First-principles data

Within r2SCAN, ZrTa₂Mn₉ (R3̄m) is found to have a convex hull distance ΔE_hull of 66 meV atom⁻¹, an energy of cohesion of 4.24 eV atom⁻¹, a density of states at the Fermi energy of 0.60 per eV per atom, an unrenormalised electronic heat capacity coefficient of 17.0 mJ/(mol K²), a ρ of 8.95 g/cm3 and a DFT+SOC formation energy of -0.023 eV atom⁻¹.
Sc₄TiCd₅ (P4/mmm) ((110) in-plane biaxial strain of -1%) was studied in PBEsol+DMFT, where its Sommerfeld parameter γ equals 29.56 mJ/(mol K²).
Within PBEsol+DMFT, NbAgCo₄ (F4̄3m) is found to have a Sommerfeld parameter γ of 44.556 mJ/(mol K²).
RbC2O2 (C2/m) was studied in r2SCAN, where its heat capacity at constant volume (50 K) equals 30.0 J/(mol K), its heat capacity at constant volume (100 K) equals 50.0 J/(mol K), its heat capacity at constant volume (200 K) equals 67.5 J/(mol K), its heat capacity at constant volume (298 K) equals 79.0 J/(mol K), its heat capacity at constant volume (600 K) equals 102.0 J/(mol K) and its heat capacity at constant volume (1000 K) equals 114.0 J/(mol K).
Ta₂TeSe₈ (I422) was studied in r2SCAN+rVV10, where its convex hull distance ΔE_hull equals 16 meV atom⁻¹, its energy of cohesion equals 4.25 eV atom⁻¹, its density of states at the Fermi energy equals 0.08 per eV per atom, its unrenormalised electronic heat capacity coefficient equals 2.2 mJ/(mol K²), its ρ equals 6.47 g/cm3 and its DFT+SOC formation energy equals -0.537 eV atom⁻¹.
VSnS₂Se₂ (P3̄m1) (using the NbSnS₂Se₂ cell parameters) was studied in PBEsol+DMFT, where its Sommerfeld parameter γ equals 24.600 mJ/(mol K²).
VIr₂Zn (P4/mmm) ((001) in-plane biaxial strain of -2%) was studied in PBEsol+DMFT, where its Sommerfeld parameter γ equals 8.444 mJ/(mol K²).
Within PBEsol+DMFT, zirconium nickel tin (ZrNiSn) (P6₃mc) (using the ZrPdSn cell parameters) is found to have a Sommerfeld parameter γ of 1.620 mJ/(mol K²).
Within r2SCAN, Cu₂HgGeSe₃S (Cm) is found to have a convex hull distance ΔE_hull of 11 meV atom⁻¹, an energy of cohesion of 3.15 eV atom⁻¹, a density of states at the Fermi energy of 0.003 per eV per atom, an unrenormalised electronic heat capacity coefficient of 0.048 mJ/(mol K²), a ρ of 6.22 g/cm3 and a DFT+SOC formation energy of -0.319 eV atom⁻¹.
Within r2SCAN, PdAu₂Zn₆ (C2/m) is found to have a convex hull distance ΔE_hull of 8 meV atom⁻¹, an energy of cohesion of 2.47 eV atom⁻¹, a density of states at the Fermi energy of 0.19 per eV per atom, an unrenormalised electronic heat capacity coefficient of 4.14 mJ/(mol K²), a ρ of 11.2 g/cm3 and a DFT+SOC formation energy of -0.283 eV atom⁻¹.
Within r2SCAN, ScZr₂Zn (P4mm) is found to have a convex hull distance ΔE_hull of 44 meV atom⁻¹, an energy of cohesion of 4.38 eV atom⁻¹, a density of states at the Fermi energy of 0.90 per eV per atom, an unrenormalised electronic heat capacity coefficient of 8.52 mJ/(mol K²) and a ρ of 5.73 g/cm3.
Within r2SCAN, La₂WN₄ (Fddd) is found to have a S_vib at 50 K of 17.5 J/(mol K), a S_vib at 100 K of 53.2 J/(mol K), a S_vib at 200 K of 117.6 J/(mol K), a S_vib at 298 K of 167.3 J/(mol K), a S_vib at 600 K of 272.3 J/(mol K) and a S_vib at 1000 K of 357.7 J/(mol K).
LuCu₂Si₂ (I4/mmm) was studied in r2SCAN, where its S_vib at 50 K equals 13.0 J/(mol K), its S_vib at 100 K equals 46.0 J/(mol K), its S_vib at 200 K equals 104.0 J/(mol K), its S_vib at 298 K equals 146.5 J/(mol K), its S_vib at 600 K equals 229.0 J/(mol K) and its S_vib at 1000 K equals 291.5 J/(mol K).
Hf₂CrMn₃ (R3̄m) (+0.75% axial strain in the [11̄00] direction) was studied in PBEsol+DMFT, where its Sommerfeld parameter γ equals 55.926 mJ/(mol K²).
Mo₅B₃ (I4/mcm) was studied in r2SCAN, where its heat capacity at constant volume (50 K) equals 18.4 J/(mol K), its heat capacity at constant volume (100 K) equals 70.4 J/(mol K), its heat capacity at constant volume (200 K) equals 132.0 J/(mol K), its heat capacity at constant volume (298 K) equals 160.8 J/(mol K), its heat capacity at constant volume (600 K) equals 188.0 J/(mol K) and its heat capacity at constant volume (1000 K) equals 195.2 J/(mol K).
TiCo (Pm3̄m) (-1.2% axial strain in the [111] direction) was studied in PBEsol+DMFT, where its Sommerfeld parameter γ equals 9.490 mJ/(mol K²).